{"formula": "Mg3Hf2TiIr3Ga3", "sg": "Imm2", "xc": "PBEsol", "volume [Å³/atom]": 16}
{"formula": "PbCu7W8O32", "sg": "C2", "xc": "r2SCAN+U", "remark": "the magnetic order is undecided", "maximum local magnetic moment [μB]": 0.75, "net magnetization [T]": 0.02, "energetic preference for ferromagnetism over the lowest-lying alternative ordering [meV per magnetic atom]": -4}
{"formula": "Ca2AuZn3", "sg": "R-3m", "xc": "r2SCAN", "ρ0λ along c [10⁻¹⁶ Ω m²]": 12.69}
{"formula": "Sc4RuAg3", "sg": "P4/mmm", "xc": "r2SCAN", "elastic shear modulus [GPa]": 38.3, "Young's modulus E [GPa]": 102, "Poisson's ratio": 0.33, "density [g/cm3]": 6.62, "bulk modulus [GPa]": 99.5, "elastic anisotropy index Aᵁ": 0.32}
{"formula": "YScFe4", "sg": "F-43m", "xc": "r2SCAN", "Drude plasma frequency [eV]": 3.50, "rms band velocity at the Fermi level [×10⁵ m/s]": 2.57, "ρ0λ product [×10⁻¹⁶ Ω m²]": 13.3, "charge-current spin polarization Pj [%]": 39}
{"formula": "V2O5", "sg": "Cmcm", "case": "fluorine on the oxygen site (F(O)), on the 8f position with (x, y, z) = (0, 0.04, 0.12)", "xc": "r2SCAN+rVV10 with HSE06 band edges", "ZPL energy for hole capture by the 0 charge state [eV]": 2.61, "reorganization energy for hole capture by the q = 0 defect [eV]": 0.44, "avg. phonon energy (h⁺ capture at q = 0) [meV]": 86, "emission peak energy for radiative hole capture in charge state 0 [eV]": 2.17}
{"formula": "Sb2O3", "sg": "P21/c", "xc": "HSE06@PBE", "calculated direct band gap [eV]": 3.424, "expt.": "Sb2O3 (orthorhombic, Pccn): optical gap = 3.3 eV"}
{"formula": "Sc6SiN4 (110) surface", "sg": "I4/mmm", "xc": "PBEsol", "surface energy per unit area [J/m²]": 1.2}
{"formula": "Ba3U2NpO9", "sg": "C2/m", "xc": "r2SCAN+U", "CBM effective mass [m_e]": 33.00}
{"formula": "YRuGa2", "sg": "Pnma", "xc": "r2SCAN", "C44 [GPa]": 64.9, "C55 [GPa]": 16.6, "C66 [GPa]": 59.5}
{"formula": "K2Cd2STeSe", "sg": "Cm", "xc": "LDA", "remark": "doubtful: it includes the strain energy of another functional's geometry", "E_mix (ref. K2Cd2STe2 and K2Cd2SSe2, both C2/m) [meV atom⁻¹]": 5.321}
{"formula": "Nb(110) on KBr(001) (rock salt structure)", "xc": "r2SCAN+rVV10 with HSE06 band edges", "barrier height ΦBn [eV]": 1.28}
{"formula": "Nb3TeCl7", "sg": "P-3m1", "case": "electrons", "xc": "r2SCAN with spin–orbit coupling", "remark": "The undoped crystal's own electrons and holes change the coefficient by 10 μV/K or more up to 10¹⁸ per cm³ at 600 K and up to 10¹⁹ at 900 K, and the second set's often at heavier doping and lower temperature too. Those values hang on the gap, and on giving electrons and holes the same relaxation time. r2SCAN usually makes a gap too narrow. HSE06 gives these bands a gap of 1.57 eV; The electrons are so heavy that they may hop rather than move in bands, which the calculation assumes", "(S²σ/τ)_max at room temperature [×10¹⁰ W/(m K² s)]": 9.3, "(S²σ/τ)_max at T = 600 K [×10¹⁰ W/(m K² s)]": 9.3, "(S²σ/τ)_max at T = 900 K [×10¹⁰ W/(m K² s)]": 7.8}
{"formula": "I41md TaAs(001) on I4/mcm Fe2B(001)", "xc": "r2SCAN+rVV10", "work of separation [J/m²]": 2.90, "shortest distance across the interface [Å]": 2.22, "Φ(film) − Φ(substrate) [eV]": -1.01}
{"formula": "AcHS", "sg": "P63/mmc", "case": "for T = 600 K", "xc": "r2SCAN", "κph ∥ a [W/m-K]": 3.8, "κL,b [W/m-K]": 3.8, "κ_lat (c axis) [W/m-K]": 3.4}
{"formula": "BaSiO3", "sg": "P212121", "case": "holes", "xc": "HSE06 with spin–orbit coupling", "remark": "The holes are so heavy that they may hop rather than move in bands, which the calculation assumes", "absolute Seebeck coefficient S(T = 900 K) at doping level N = 1e+18 cm⁻³ [μV/K]": 859, "absolute Seebeck coefficient S(T = 900 K) at doping level N = 1e+19 cm⁻³ [μV/K]": 661, "absolute Seebeck coefficient S(T = 900 K) at doping level N = 1e+20 cm⁻³ [μV/K]": 462, "absolute Seebeck coefficient S(T = 900 K) at doping level N = 1e+21 cm⁻³ [μV/K]": 264}
{"formula": "Sc3CoCu", "sg": "Fmmm", "xc": "r2SCAN", "shortest Cu–Cu distance [Å]": 2.31, "minimum Sc–Co interatomic distance [Å]": 2.63}
{"formula": "InGaZnO4", "sg": "P2/m", "case": "tin-tungsten pair (SnGa–WIn), atomically ordered alloy", "xc": "PBE0", "remark": "Sn_Ga–W_In(+2) can rearrange into a lower defect", "pair binding energy for (Sn(Ga)–W(In))^+2 from Sn(Ga)^+1 + W(In)^+1 (energy cost of separating the pair) [eV]": -0.28}
{"formula": "La2Cu2In", "sg": "P4/mbm", "xc": "r2SCAN", "bulk resistivity times mean free path along the axis where the product is largest [×10⁻¹⁶ Ω m²]": 21.9}
{"formula": "Cs2MnF5", "sg": "P4/mmm", "xc": "r2SCAN+U and HSE06", "ωLO,max [cm⁻¹]": 600}
{"formula": "LiAcPd2Ge", "sg": "I-4m2", "xc": "r2SCAN", "N(EF) including spin-orbit coupling [per eV per atom]": 0.55}
{"formula": "amorphous Co4Ta", "xc": "r2SCAN", "remark": "a learned potential made the glass", "density [g/cm3]": 11.3}
{"formula": "YTi4Ru5", "sg": "P4/mmm", "xc": "r2SCAN", "absorption cross section per unit volume of a small sphere in water from 400 to 700 nm [μm²/μm³]": 7.7, "absorption cross section per unit volume of a small sphere in water from 700 to 1350 nm [μm²/μm³]": 3.1}
{"formula": "rhombohedral Al4C3", "sg": "R-3m", "case": "Ge substituting for C (5-fold site), 1 in 27", "xc": "HSE06", "energy of substitution [eV]": 4.5}
{"formula": "MnFeGe", "sg": "Pnma", "xc": "r2SCAN", "volume [Å³/atom]": 13}
{"formula": "RbNiCrF6", "sg": "P312", "xc": "r2SCAN+U", "total magnetic moment per atom [μ_B/atom]": 0.1}
{"formula": "Cr2AgCu", "sg": "P4/mmm", "xc": "EV93", "density of states N(E) averaged over approximately EF ± 0.4 eV [states/eV per atom]": 0.696, "largest atomic spin magnetic moment [μB]": 2.878}
{"formula": "Y6Ru4ZnCd", "sg": "P4/mmm", "case": "under 3 GPa pressure", "xc": "r2SCAN", "ΔV/V [%]": -3.251}
{"formula": "Mg2Pd3Si", "sg": "Cmmm", "xc": "r2SCAN", "absorption cross section per unit volume of a small sphere in water from 400 to 700 nm [μm²/μm³]": 33, "absorption cross section per unit volume of a small sphere in water from 700 to 1350 nm [μm²/μm³]": 3.3}
{"formula": "IrSi2", "sg": "Cmce", "xc": "r2SCAN", "L*": 69, "a* coordinate in CIELAB color space": 4, "CIELAB b*": 10, "C*": 11}
{"formula": "CdInAsS", "sg": "R3m", "case": "electrons", "xc": "r2SCAN with spin–orbit coupling", "remark": "The undoped crystal's own electrons and holes change the coefficient by 10 μV/K or more up to 10¹⁸ per cm³ at 900 K, and the second set's often at heavier doping and lower temperature too. Those values hang on the gap, and on giving electrons and holes the same relaxation time. r2SCAN usually makes a gap too narrow. HSE06 gives these bands a gap of 0.80 eV", "absolute Seebeck coefficient S(T = 900 K) at doping level N = 1e+18 cm⁻³ [μV/K]": -248, "absolute Seebeck coefficient S(T = 900 K) at doping level N = 1e+19 cm⁻³ [μV/K]": -148}
{"formula": "Y4Zn3Al", "sg": "Pmmm", "case": "zirconium on the yttrium site (ZrY) (next to 2 Al and 6 Zn), site fraction 1/16", "xc": "PBEsol", "density of states N(E) averaged over approximately EF ± 0.4 eV [states/eV per atom]": 0.787}